Simulation summary

trigonal intermetallic Pt₂Ga₃ [P3̄m1, No. 164] by r2SCAN -> r2SCAN electron-phonon resistivity at room temperature in the lowest-resistivity direction 18.21 micro-ohm cm, r2SCAN electrical resistivity anisotropy ratio (max/min) 2.24, phonon-limited electrical resistivity at 77 K from the Ziman formula 4.73 micro-ohm cm, r2SCAN relative temperature coefficient of the electron-phonon resistivity, d(ln ρ)/dT, at room temperature 0.344 % per K, electron transport lifetime τ_tr at room temperature (Drude model, r2SCAN) 7.4 fs, r2SCAN plasma frequency 5.43 eV
Sc4TaN5 [C2/m] by r2SCAN -> r2SCAN electron-phonon resistivity at room temperature in the lowest-resistivity direction 15.91 micro-ohm cm, r2SCAN electrical resistivity anisotropy ratio (max/min) 1.32, Ziman resistivity ρ_e-ph at T = 77 K (r²SCAN) 2.10 micro-ohm cm, r2SCAN relative temperature coefficient of the electron-phonon resistivity, d(ln ρ)/dT, at room temperature 0.441 % per K, electron transport lifetime τ_tr at room temperature (Drude model, r2SCAN) 10.3 fs, r2SCAN plasma frequency 5.00 eV